DFT results

Formula & Symmetry & Case & Theory & Remark & Calculated band gap [eV] & measured \\
\hline
Mg2Sc3AlO8 & R-3m & - & GGA-PBEsol & - & 4.2 & - \\
Cu2ZnGeTe3S & Cm & - & HSE & - & 0.5 & - \\
Ca3Cu3Ga6Sn2Si & C2 & at 9 GPa & r²SCAN & - & 0.0 & - \\
PtNiAl2 & P4/mmm & P4/mmm order with 67% unlike pairs & GGA-PBEsol & - & 0.0 & - \\
MnCoGe & P63/mmc & (10-10) surface, 7.0 Å film & HSE & - & 0.0 & - \\
RbBaVF6 & P3m1 & - & HSE & - & 3.7 & - \\
Rb3CePr2S6 & C2/m & - & HSE & 4f levels left out & 2.9 & - \\
Co4Au5 & I4/mmm & - & r²SCAN & - & 0.0 & - \\
K7Au3O2 & I4/mmm & - & HSE & - & 1.6 & - \\
MgSnBr6 & R-3 & -3% biaxial strain in the (0001) plane & r²SCAN+D3(BJ) & - & 1.7 & - \\
SnIr2O6 & C2/m & - & HSE & - & 1.5 & - \\
zinc-blende aluminum antimonide & - & - & r²SCAN+rVV10 & - & 1.4 & band gap 1.58 eV (zincblende, 300 K) \\
In2TeS4 & I4/m & - & mBJ & - & 2.2 & - \\
TbMn2Si2 & I4/mmm & - & r²SCAN & 4f levels left out & 0.0 & - \\
BiGaSe & P3m1 & - & HSE & - & 0.0 & - \\
TaWGe & P4/nmm & on the lattice of TaVGe & HSE & - & 0.0 & - \\
Cu3Sn4 & C2/m & +2.25% shear strain between [100] and [010] & HSE & - & 0.0 & - \\
Ba4Sb2F & I4/mmm & - & r²SCAN+rVV10 & - & 0.0 & - \\
Na2CdRh2O6 & C2/m & - & HSE & - & 0.8 & - \\
Li3Ba3In & Cmcm & - & r²SCAN & - & 0.0 & - \\
WRu & Pm-3m & - & HSE & - & 0.0 & WRu (phase not stated): band gap 0 eV (a metal, no gap) \\
Y6FeAs2 & P-62m & - & GGA-PBEsol & - & 0.0 & - \\
PdAuZn & I4mm & +2.25% biaxial strain in the (001) plane & HSE & - & 0.0 & - \\
Co6Sn4B & P63/mmc & - & r²SCAN & - & 0.0 & - \\
yttrium orthovanadate (YVO4) & P4/nbm & - & GGA-PBEsol & - & 2.2 & YVO4 (I41/amd): band gap 3.8 eV \\
SrSe3 & Pca21 & - & HSE & - & 1.4 & - \\
Rb3MgCd2Cl9 & P-3m1 & - & HSE & - & 4.1 & - \\
KGdTe2 & R-3m & - & ωB97X & - & 5.9 & - \\
Pb16CrTi15O48 & I4/mmm & - & r²SCANh & - & 1.3 & - \\
Zr2TiS4Se2 & Cm & atomically thin sheet, 2 layers & r²SCAN-L & - & 0.6 & - \\
Ag3RhF8 & C222 & - & HSE & - & 0.4 & - \\
AlSH & P1 & - & rVV10 & - & 2.0 & - \\